r2SCAN run on PtCu₂Y₂SrBa₂O₁₀ (space group C2/m) finished: mean on site force constant (Ba) = 99 N/m, mean on site force constant (Sr) = 104 N/m, mean on site force constant (Y) = 238 N/m, mean on site force constant (Cu) = 214 N/m, mean on site force constant (Pt) = 700 N/m, mean on site force constant (O) = 166 N/m
r2SCAN run on Co₂WB₄ (space group Immm) finished: electrons per atom (filled shells, W 5d) = 4.9, band centre from the Fermi level (filled shells, W 5d) = -5.23 eV, electrons per atom (filled shells, Co 3d) = 7.8, band centre from the Fermi level (filled shells, Co 3d) = -2.58 eV, electrons per atom (filled shells, B 2p) = 2.6, band centre from the Fermi level (filled shells, B 2p) = -6.52 eV